First-principles data

Task: estimate the r²SCAN result for rhombohedral Co3In2S2 in R-3m, no. 166.
Answer: heat capacity at 50 K and constant volume 43.4 J/(mol K), heat capacity at 100 K and constant volume 94.5 J/(mol K), heat capacity at 200 K and constant volume 142.1 J/(mol K), heat capacity at 298 K and constant volume 158.2 J/(mol K), heat capacity at 600 K and constant volume 170.1 J/(mol K) and heat capacity at 1000 K and constant volume 172.9 J/(mol K)

Q: What does r²SCAN give for tetragonal Ta2NbAl in P4/mmm, no. 123?
A: The energy above the convex hull is 63 meV per atom, the cohesive energy E_c is 6.67 eV atom⁻¹, the DOS(E_F) is 0.48 per eV per atom, the bare Sommerfeld coefficient is 4.48 mJ/(mol K²), the density is 11.52 g cm⁻³ and the formation energy per atom including spin-orbit coupling is -0.192 eV atom⁻¹.

Q: What does PBEsol+DMFT give for Co4Ga3Pb in P4/mmm?
A: The electronic specific heat coefficient is 26.168 mJ/(mol K²).

Task: estimate the PBEsol result for cubic Hf3MoC4 in Pm-3m, no. 221.
Answer: lowest optical phonon frequency at Γ (imaginary shown as negative) 154.5 cm^-1, α_V/3 (300 K) 6.880 10⁻⁶/K, mode-averaged Grüneisen parameter at T = 300 K 2.095, heat capacity at 300 K under constant pressure 154.40 J/(mol K) and entropy at 298.15 K 161.84 J/(mol K)

Task: estimate the r²SCAN result for monoclinic Zr4BTe4 in C2/m, no. 12.
Answer: energy above the convex hull 9 meV per atom, cohesive energy E_c 5.28 eV atom⁻¹, DOS(E_F) 0.28 per eV per atom, bare Sommerfeld coefficient 6.03 mJ/(mol K²), density 6.62 g cm⁻³ and formation energy per atom including spin-orbit coupling -1.045 eV atom⁻¹

Q: What does r²SCAN give for orthorhombic ZrNb2Ge in Cmcm, no. 63?
A: The energy above the convex hull is 28 meV per atom, the cohesive energy E_c is 6.16 eV atom⁻¹, the DOS(E_F) is 0.53 per eV per atom, the bare Sommerfeld coefficient is 5.00 mJ/(mol K²) and the density is 7.83 g cm⁻³.

Task: estimate the r²SCAN result for rhombohedral Sc8C3O4N in R-3m, no. 166.
Answer: energy above the convex hull 2 meV per atom, cohesive energy E_c 6.77 eV atom⁻¹, DOS(E_F) 0.13 per eV per atom, bare Sommerfeld coefficient 4.8 mJ/(mol K²) and density 4.19 g cm⁻³

Q: What does PBEsol+DMFT give for WRuNi2 in I4/mmm?
A: The electronic specific heat coefficient is 10.976 mJ/(mol K²).

Task: estimate the PBEsol+DMFT result for hexagonal TiCr2VC2 in P63/mmc, no. 194 (at the lattice parameters of TiCr2AlC2).
Answer: electronic specific heat coefficient 17.856 mJ/(mol K²)

Task: estimate the PBEsol+DMFT result for sudburyite (palladium antimonide) (PdSb).
Answer: electronic specific heat coefficient 1.908 mJ/(mol K²)

Q: What does r2SCAN, quasi-harmonic to first order, at constant pressure, with the electrons' part, if any give for cubic Dy8CP6 in Fm-3m, no. 225?
A: The constant-pressure heat capacity C_p at 300 K computed with the r2SCAN functional is 348 J/(mol K).

Q: What does PBEsol+DMFT give for cubic IrRh3 in Pm-3m, no. 221?
A: The electronic specific heat coefficient is 13.240 mJ/(mol K²).

Q: What does PBEsol+DMFT give for tetragonal TaPdNi2 in P4/mmm, no. 123?
A: The electronic specific heat coefficient is 12.840 mJ/(mol K²).

Q: What does r²SCAN give for Cu5AgZn6 in Cmmm?
A: The energy above the convex hull is 30 meV per atom, the cohesive energy E_c is 2.67 eV atom⁻¹, the DOS(E_F) is 0.23 per eV per atom, the bare Sommerfeld coefficient is 6.5 mJ/(mol K²) and the density is 8.71 g cm⁻³.

Q: What does PBEsol+DMFT give for cubic Mn3Rh in Pm-3m, no. 221 (+2.25% biaxial strain in (001), no Poisson relaxation)?
A: The electronic specific heat coefficient is 50.64 mJ/(mol K²).

Task: estimate the PBEsol+DMFT result for orthorhombic TaV2Si6 in C222, no. 21.
Answer: electronic specific heat coefficient 14.562 mJ/(mol K²)